Within LC-ωPBE, SnGe (Imm2) is found to have a conventional cell volume of 428.9 Å³ and a number of formula units Z of 8.
Within optB88-vdW, InAl₃N₃As (P3m1) is found to have a conventional cell volume of 119.0 Å³, a number of atoms in the cell of 8 and a volume per atom of 14.87 Å³.
Within PBEsol, NpN (Fm-3m) is found to have a conventional cell volume of 110.3 Å³ and a number of formula units Z of 4.
Within r2SCAN, NaLi₂Sb (Fm3̄m) is found to have a conventional cell volume (Z = 4) of 317.8 Å³.